tetragonal silicon(IV) selenide (SiSe2) in No. 122 by PBEsol => mean lattice thermal conductivity at 300 K 4.517 W/(m K), lattice thermal conductivity across the c axis at 300 K 4.158 W/(m K), lattice thermal conductivity along the c axis at 300 K 5.236 W/(m K), mean lattice thermal conductivity at 300 K with a single isotope of each element 4.692 W/(m K)
tetragonal Ga3P2Sb in No. 119 by PET-OMat-S (machine-learned potential) => mean lattice thermal conductivity at 300 K 19.41 W/(m K), lattice thermal conductivity across the c axis at 300 K 22.54 W/(m K), mean lattice thermal conductivity at 300 K with a single isotope of each element 20.02 W/(m K)
tetragonal gallium mononitride (GaN) in No. 136 by PET-OMat-S (machine-learned potential) => mean lattice thermal conductivity at 300 K 126.5 W/(m K), lattice thermal conductivity across the c axis at 300 K 111.7 W/(m K), lattice thermal conductivity along the c axis at 300 K 156.0 W/(m K), mean lattice thermal conductivity at 300 K with a single isotope of each element 136.2 W/(m K) [measured: GaN (P63mc): thermal conductivity = 2 W/(cm K) (single crystal, 1e+18 carriers per cm³, in the basal plane, 298 K, n-type, laser flash), thermal conductivity = 2 W/(cm K) (single crystal, 1e+18 carriers per cm³, along c, 298 K, n-type, laser flash); GaN (wurtzite, P63mc): thermal conductivity = 2.3 W/(cm K) (298 K)]